At the DFT-HSE06 level, Zn on the Y site (Zn_Y) in yttrium-oxygen glass (40 at.% Y and 60 at.% O) (⟨…⟩ over sites) (remark: this method missed its lab check; a learned potential made the glass) shows a vertical defect level above Ev, charge state 0 to -1 of 2.50 eV and a vertical charge transition level below the CBM, charge 0 to -1 of 2.72 eV.
At the DFT-HSE06 level, Pb on the Al site (Pb_Al) in zirconium-aluminum-oxygen glass (18.2 at.% Zr, 18.2 at.% Al and 63.6 at.% O) (⟨…⟩ over sites) (remark: this method missed its lab check; a learned potential made the glass) shows a vertical defect level above Ev, charge state +1 to 0 of 4.13 eV, a vertical charge transition level below the CBM, charge +1 to 0 of 1.14 eV, a vertical defect level above Ev, charge state 0 to +1 of 1.01 eV, a vertical charge transition level below the CBM, charge 0 to +1 of 4.26 eV, a vertical defect level above Ev, charge state 0 to -1 of 3.30 eV and a vertical charge transition level below the CBM, charge 0 to -1 of 1.97 eV.